Simulation summary

## Ta4ScHf (F-43m, #216)
r²SCAN results
density of states within about 0.2 eV of the Fermi level: 2.178 states/eV per atom
Drude plasma energy (mean over directions): 4.213 eV
resistivity times mean free path, ρλ (mean over directions): 7.321 10⁻¹⁶ Ω m²

## CoGeN2 (P63/mmc, #194)
PBEsol+SOC results
density of states within about 0.2 eV of the Fermi level: 0.798 states/eV per atom

## WRuIr2 (P4/mmm), on the lattice of WRuNi2
r²SCAN results
density of states within about 0.2 eV of the Fermi level: 0.393 states/eV per atom
mean Fermi velocity: 6.646 10⁵ m/s
Drude plasma energy (mean over directions): 6.701 eV
Drude plasma energy (in the basal plane): 6.549 eV
Drude plasma energy (along c): 6.994 eV
resistivity times mean free path, ρλ (mean over directions): 9.466 10⁻¹⁶ Ω m²

## PdMo3 (Pm-3n, #223), on the lattice of Nb3Pd
PBEsol+SOC results
density of states within about 0.2 eV of the Fermi level: 1.222 states/eV per atom

## In2NiIr2Hf3Mg (Amm2, #38)
GGA-PBEsol results
density of states within about 0.2 eV of the Fermi level: 0.563 states/eV per atom
shear modulus (Hill average): 58.10 GPa
Young's modulus (Hill average): 154.4 GPa
Poisson's ratio (Hill average): 0.329
longitudinal speed of sound in a polycrystal: 4.200 km/s
transverse speed of sound in a polycrystal: 2.121 km/s

## IrPdGeSi (Cmmm, #65)
r²SCAN results
density of states within about 0.2 eV of the Fermi level: 0.340 states/eV per atom

## ZnCuSr2O4 (P4/mmm, #123), -1% biaxial strain in the (001) plane
r²SCAN results
density of states within about 0.2 eV of the Fermi level: 0.088 states/eV per atom
energy relative to the unstrained cell: 2.189 meV/atom
mean in-plane stress, positive in tension: -2.264 GPa

## PdHfSi (P21/m, #11), (010) facet, 7.8 Å film
GGA-PBEsol results
density of states within about 0.2 eV of the Fermi level: 0.561 states/eV per atom

## AgIrMoW (Pmma, #51), (001) facet, 9.8 Å film
GGA-PBEsol results
density of states within about 0.2 eV of the Fermi level: 1.016 states/eV per atom

## L12 Rh3V
vdW-DF-C09 results
density of states within about 0.2 eV of the Fermi level: 0.592 states/eV per atom
mean Fermi velocity: 4.854 10⁵ m/s

## ZnZrSi (P-6m2, #187)
AM05 results
density of states within about 0.2 eV of the Fermi level: 0.163 states/eV per atom
mean Fermi velocity: 4.709 10⁵ m/s

## Ti3Pt2Si4 (P3m1, #156)
WC results
density of states within about 0.2 eV of the Fermi level: 0.882 states/eV per atom

## Ba2SbZnN (P4/mmm, #123)
r²SCAN results
remark: doubtful
density of states within about 0.2 eV of the Fermi level: 0.574 states/eV per atom

## InPt2Ca2 (C2/c, #15), (100) facet, 9.7 Å film
HSE results
density of states within about 0.2 eV of the Fermi level: 0.420 states/eV per atom

## ordered Mo1.5W0.5N (Pmm2, #25), +1% uniaxial strain along [001]
r²SCAN results
density of states within about 0.2 eV of the Fermi level: 0.358 states/eV per atom
energy relative to the unstrained cell: 1.727 meV/atom
uniaxial stress, positive in tension: 4.695 GPa

## Ce3Ni2B2N3 (I4/mmm), -0.5% biaxial strain in the (001) plane
HISS results
density of states within about 0.2 eV of the Fermi level: 0.481 states/eV per atom

## Nb2Ti2N3 (I4/mmm, #139), on the lattice of Ti2Mo2N3
r²SCAN results
density of states within about 0.2 eV of the Fermi level: 0.446 states/eV per atom

## titanium ditelluride (R-3m, #166)
r2SCAN+D3(BJ) results
density of states within about 0.2 eV of the Fermi level: 0.412 states/eV per atom
mean Fermi velocity: 4.050 10⁵ m/s

## ZrAgAl2 (P4/mmm)
SCAN+rVV10 results
density of states within about 0.2 eV of the Fermi level: 0.368 states/eV per atom
mean Fermi velocity: 6.108 10⁵ m/s

## AlCuPt2 (P4/mmm, #123)
GGA-PBEsol results
density of states within about 0.2 eV of the Fermi level: 0.187 states/eV per atom
mean Fermi velocity: 6.102 10⁵ m/s
Drude plasma energy (mean over directions): 4.098 eV
Drude plasma energy (in the basal plane): 3.667 eV
Drude plasma energy (along c): 4.846 eV
resistivity times mean free path, ρλ (mean over directions): 20.91 10⁻¹⁶ Ω m²

## PdTa (R-3m, #166)
vdW-DF3-opt1 results
density of states within about 0.2 eV of the Fermi level: 0.832 states/eV per atom
mean Fermi velocity: 5.036 10⁵ m/s
shear modulus (Hill average): 71.77 GPa
Young's modulus (Hill average): 193.4 GPa
energy relative to the P4/nmm structure: 214.9 meV/atom
Poisson's ratio (Hill average): 0.348

## NiCu3InBi (P3m1)
GGA-PBEsol results
density of states within about 0.2 eV of the Fermi level: 0.421 states/eV per atom

## RhNb (P2/m, #10), (001) facet, 18.0 Å film
OFR2 results
density of states within about 0.2 eV of the Fermi level: 1.007 states/eV per atom

## niobium disulfide (P-6m2, #187), isolated sheet, 4 layers
rVV10 results
density of states within about 0.2 eV of the Fermi level: 0.965 states/eV per atom